Calculated properties

We ran hybrid DFT (HSE06) on MgInH5 (space group Immm) and found that its cell volume V (14 atoms) is 170.1 Å³.
When ScIrRh6 (space group Fm-3m) is calculated with r2SCAN+SOC, the unit cell volume (Z = 4) is 454.0 Å³.
When Pb3SSeTe (space group C2/m) is calculated with PET-MAD-S 1.6 (machine-learned potential), the unit-cell volume is 730.3 Å³, the number of formula units Z is 4 and the volume per atom is 30.43 Å³.
We ran r2SCANh on Ni3TeO6 (space group R-3) and found that its volume of the unit cell (hexagonal axes, Z = 3) is 321.6 Å³ and its volume per atom is 10.72 Å³.
We ran DFT (r2SCAN) on Ca2AuAl (space group P21/m) and found that its cell volume is 215.9 Å³ and its number of atoms in the cell is 8.
When P4N4F8 (space group P21/c) is calculated with r2SCAN+rVV10, the unit cell volume is 427.8 Å³, the number of formula units Z is 2 and the volume per atom is 13.37 Å³.
We ran optB86b-vdW on δ′-LiAl3 and found that its volume of the conventional unit cell is 64.92 Å³ and its number of atoms in the cell is 4.
When Sc6B2InSn (space group Fm-3m) is calculated with DFT-PBEsol, the cell volume (Z = 4) is 788.4 Å³.
When Mn2FePb (space group P4/mmm) is calculated with BEEF-vdW, the unit-cell volume (Z = 1) is 62.85 Å³.
When NaPdGe (space group P4/nmm) is calculated with r2SCAN+rVV10, the unit-cell volume (Z = 2) is 122.2 Å³.
When La5Zn2Sn (space group I4/mcm) is calculated with r2SCAN+D3(BJ)+SOC, the unit cell volume (32 atoms) is 960.7 Å³.
When Ba2Cu2Se3 (space group Imm2) is calculated with DFT (r2SCAN), the conventional cell volume is 3436 Å³ and the number of atoms in the cell is 112.
We ran hybrid DFT (HSE06) on RuCo2CuNiAl5 (space group Amm2) and found that its cell volume V is 241.5 Å³ and its number of formula units Z is 2.
When CsRbPtI6 (space group F-43m) is calculated with BLYP, the volume of the conventional unit cell is 1612 Å³ and the number of atoms in the cell is 36.
We ran DFT-PBEsol on FeCo10Ni (space group Pmm2) and found that its unit cell volume (Z = 1) is 125.4 Å³.
When NbAs2 (space group C2/m) is calculated with PET-OMat-S+D3(BJ) (machine-learned potential), the volume of the unit cell (Z = 4) is 213.3 Å³.
We ran DFT (r2SCAN) on LaGaN2 (space group P4/nmm) and found that its volume of the conventional unit cell is 110.8 Å³, its number of atoms in the cell is 8 and its volume per atom is 13.85 Å³.
When Zn2MgO3 (space group P-3m1) is calculated with hybrid DFT (HSE06), the unit cell volume (Z = 1) is 57.87 Å³.
When MnCo10Ni (space group Pmm2) is calculated with PET-OMat-S (machine-learned potential), the unit cell volume (Z = 1) is 129.4 Å³.
We ran PET-OMat-S (machine-learned potential) on rock-salt GeS and found that its unit cell volume is 160.7 Å³ and its number of formula units Z is 4.
When Na5Bi4 (space group Immm) is calculated with r2SCAN+rVV10, the volume of the unit cell (Z = 2) is 499.3 Å³ and the volume per atom is 27.74 Å³.
When Co3NiSi8 (space group Pm-3m) is calculated with DFT (LDA), the volume of the unit cell is 148.4 Å³ and the number of formula units Z is 1.
We ran DFT (r2SCAN) on Ta2CdC (space group P-3m1) and found that its cell volume V is 123.8 Å³, its number of atoms in the cell is 8 and its volume per atom is 15.48 Å³.
We ran DFT-PBEsol on Zr2WC (space group P63/mmc) and found that its cell volume is 128.0 Å³ and its number of formula units Z is 2.